Computed values

Calculations on BiSbOS2 in P4/nmm (+3% biaxial strain in the (001) plane) with r²SCAN+D3(BJ) yield a lowest q = 0 optical phonon frequency ν_opt (minus sign if imaginary) of -186.8 1/cm. Calculations on cesium silver fluoride (CsAg2F3) in Immm, no. 71 with WC yield a lowest q = 0 optical phonon frequency ν_opt (minus sign if imaginary) of 39.74 1/cm. With GGA-PBEsol, we obtain for rhodium copper telluride (RhCuTe4) in P2/m, no. 10 (-0.8% [100] uniaxial strain) a lowest q = 0 optical phonon frequency ν_opt (minus sign if imaginary) of 67.52 1/cm. Calculations on ordered BeSn0.5Ge0.5As2 in I-4, no. 82 ((001) biaxial strain, ε∥ = +2%, ε⊥ = 0) with GGA-PBEsol yield a lowest q = 0 optical phonon frequency ν_opt (minus sign if imaginary) of 86.04 1/cm. With HISS, we obtain for ordered HfSi0.5Ge0.5O4 in I-4m2, no. 119 a lowest q = 0 optical phonon frequency ν_opt (minus sign if imaginary) of 141.1 1/cm. Calculations on SnO in Pmn21 (-1% biaxial strain in the (001) plane) with LDA (remark: doubtful: it relaxed to a cell whose proportions differ from the given one's by over 8%) yield a lowest q = 0 optical phonon frequency ν_opt (minus sign if imaginary) of 99.97 1/cm. Calculations on cristobalite-type BAsO4 in I-4 (+1.2% biaxial strain in the (110) plane) with GGA-PBEsol yield a lowest q = 0 optical phonon frequency ν_opt (minus sign if imaginary) of 194.7 1/cm, an orientation-averaged phonon thermal conductivity at 300 K of 35.74 W/mK, a basal-plane (⊥ c) lattice thermal conductivity at T = 300 K of 37.04 W/mK, a κph ∥ c at 300 K of 33.13 W/mK and an isotropic average of the lattice thermal conductivity tensor at 300 K in the absence of isotopic disorder of 35.82 W/mK. With r²SCAN, we obtain for Hf4RhIn in P4/mmm (-2.4% biaxial strain in the (001) plane) a lowest q = 0 optical phonon frequency ν_opt (minus sign if imaginary) of 54.50 1/cm. With r²SCAN, we obtain for LiGaSiSe4 in I-4, no. 82 a lowest q = 0 optical phonon frequency ν_opt (minus sign if imaginary) of 69.88 1/cm, an average ε∞ of 5.434, a long-wavelength index of refraction (isotropic average) of 2.331 and a ne − no of 0.047. With HSE, we obtain for Pt5Pd intermetallic in Cmmm, no. 65 (+4.5% [001]/[100] shear strain) a lowest q = 0 optical phonon frequency ν_opt (minus sign if imaginary) of 100.7 1/cm. Calculations on Ti2CO in R3m, no. 160 with GGA-PBEsol yield a lowest q = 0 optical phonon frequency ν_opt (minus sign if imaginary) of 241.6 1/cm, a phonon contribution to the basal-plane electrical resistivity at 300 K of 24.25 μΩ·cm, a c-axis electron-phonon resistivity at 300 K of 58.28 μΩ·cm, a λep of 0.171 and an electronic mean free path ℓ at 300 K of 11.04 nm. Calculations on Ge5Pb3C6 in Cm, no. 8 with r²SCAN yield a lowest q = 0 optical phonon frequency ν_opt (minus sign if imaginary) of 12.21 1/cm. With SevenNet-0 (machine-learned potential), we obtain for YLu3Sb2Se2 in Cm (on the lattice of YLu3Sb2Te2) a lowest q = 0 optical phonon frequency ν_opt (minus sign if imaginary) of 26.23 1/cm. With GGA-PBEsol, we obtain for B19 TiAu martensite ((100) biaxial strain, ε = -3%) a lowest q = 0 optical phonon frequency ν_opt (minus sign if imaginary) of 64.22 1/cm. With HSE, we obtain for TiS in P63/mmc (-1.2% uniaxial strain along [1-100]) a lowest q = 0 optical phonon frequency ν_opt (minus sign if imaginary) of 257.0 1/cm. With GGA-PBEsol, we obtain for LiNbO3-type ZnGeO3 in R3c (+1% uniaxial strain along [11-20]) a lowest q = 0 optical phonon frequency ν_opt (minus sign if imaginary) of 122.2 1/cm, an average ε∞ of 4.880 and a long-wavelength index of refraction (isotropic average) of 2.209.